r2SCAN+rVV10 gives C10H14F6N2O4V2 (P-1) a nearest neighbours (V–F) of 1.89 Å.
r2SCAN gives CsCeF5 (P21/c) a nearest neighbours (Ce–F) of 2.14 Å and a nearest neighbours (Cs–F) of 2.92 Å.
r2SCAN predicts that ZrZn₂Al (P4/mmm) has a nearest neighbours (Zn–Zn) of 2.85 Å and a nearest neighbours (Zr–Al) of 2.85 Å.
r2SCAN+rVV10 gives C₁₅H₁₅ClF₃NO₃S (P1̄) a nearest neighbours (C–S) of 1.70 Å and a nearest neighbours (C–Cl) of 1.73 Å.